Calculated properties

r²SCAN+SOC run on Sr2Bi2O2Se3 (C2/m), electrons (remark: The undoped crystal's own electrons and holes change the coefficient by 10 μV/K or more up to 10¹⁸ per cm³ at 900 K, and the second set's often at heavier doping and lower temperature too. Those values hang on the gap, and on giving electrons and holes the same relaxation time. r2SCAN usually makes a gap too narrow. HSE06 gives these bands a gap of 1.24 eV) finished: Seebeck coefficient at 300 K and a carrier concentration of 1e+18 cm⁻³ = -558 uV/K, Seebeck coefficient at 300 K and a carrier concentration of 1e+19 cm⁻³ = -360 uV/K, Seebeck coefficient at 300 K and a carrier concentration of 1e+20 cm⁻³ = -169 uV/K, Seebeck coefficient at 300 K and a carrier concentration of 1e+21 cm⁻³ = -28 uV/K
r2SCAN run on MgLaZn2In(100) (I-4m2, no. 119), 8.8 Å film (remark: doubtful) finished: electronic DOS in a window of about ±0.2 eV centered on the Fermi energy = 0.565 states/eV per atom
r²SCAN+rVV10 run on Fr2Pd3US6 (Fmmm) finished: Pd 4d electron count per atom (filled states) = 8.9, DOS-weighted average of E − E_VBM over occupied Pd 4d states = -3.24 eV, U 6d electron count per atom (filled states) = 2.5, U 5f electron count per atom (filled states) = 2.8, DOS-weighted average of E − E_VBM over occupied U 5f states = -0.88 eV, S 3p electron count per atom (filled states) = 4.6
r2SCAN run on Ni2AuAg (Fm-3m, no. 225) finished: net spin moment = 0.18 μB per atom
r2SCAN run on NdHg (Pm-3m, no. 221) finished: Nd 5d partial density of states at the Fermi level per eV per Nd atom = 1.65, Hg 5d partial density of states at the Fermi level per eV per Hg atom = 0.039
r²SCAN+rVV10 run on P63mc BeO(10-10) on P4/nmm Bi2OS2(001) finished: work of interfacial separation = 0.40 J m⁻², shortest film–substrate distance = 2.51 Å, potential step due to the interface dipole = 0.09 eV
r2SCAN run on MgInSn (P2/m, no. 10) finished: average volume per atom = 24.5 Å³/atom
PBEsol+D3(BJ) run on NaBaBO3 (C2/m), neutral Ba vacancy, 48-atom cell finished: calculated maximum gap around the Fermi energy = 3.829 eV, calculated energy separation between the highest filled and lowest empty states = 0.000 eV
r²SCAN with HSE06 band edges run on CuScHfSe4 (Imma), Sc on Cu's site, in the growth that favours it most (remark: further charges may be stable) finished: formation energy for E_F in the middle of the band gap = 0.54 eV
r2SCAN run on ScZrGe2 (Amm2, no. 38) finished: 450 nm reflectance = 43 %, 550 nm reflectance = 47 %, 633 nm reflectance = 48 %, 650 nm reflectance = 48 %
MN15-L run on Ac2HfN2S2 (I4/mmm, no. 139), +3% uniaxial strain along [001] finished: calculated direct band gap = 1.402 eV
r2SCAN run on LiO3 (Imm2, no. 44) finished: phonon contribution to the Helmholtz free energy (T = 50 K) = 73 meV per atom, phonon contribution to the Helmholtz free energy (T = 100 K) = 72 meV per atom, phonon contribution to the Helmholtz free energy (T = 200 K) = 62 meV per atom, phonon contribution to the Helmholtz free energy (T = 298 K) = 45 meV per atom, phonon contribution to the Helmholtz free energy (T = 600 K) = -43 meV per atom, phonon contribution to the Helmholtz free energy (T = 1000 K) = -214 meV per atom
r²SCAN with HSE06 band edges run on La2WO6 (Pmn21, no. 31), vacant O site (VO), site 2a at 0 0.01 0.54, in the growth that favours it most (remark: further charges may be stable) finished: defect formation energy at the valence band maximum (q = +2) = -6.10 eV, defect formation energy at the valence band maximum (q = +1) = -2.85 eV
r2SCAN run on Pd7SnAs2Te2 (I4/mmm, no. 139) finished: N(E_F) with SOC = 0.33 per eV per atom
HSE06+SOC run on CsAuF6 (R-3, no. 148), CB electrons (remark: The electrons are so heavy that they may hop rather than move in bands, which the calculation assumes) finished: Seebeck coefficient at 900 K and a carrier concentration of 1e+18 cm⁻³ = -862 uV/K, Seebeck coefficient at 900 K and a carrier concentration of 1e+19 cm⁻³ = -663 uV/K, Seebeck coefficient at 900 K and a carrier concentration of 1e+20 cm⁻³ = -464 uV/K, Seebeck coefficient at 900 K and a carrier concentration of 1e+21 cm⁻³ = -264 uV/K
r2SCAN run on Y2FeAlC (P4/mmm, no. 123) finished: Y 4d electron count per atom (filled states) = 2.1, Y 4d-band center vs. E_F (occupied states) = -2.22 eV, Fe 3d electron count per atom (filled states) = 6.6, Fe 3d-band center vs. E_F (occupied states) = -2.33 eV, Al 3p electron count per atom (filled states) = 2.3, Al 3p-band center vs. E_F (occupied states) = -1.69 eV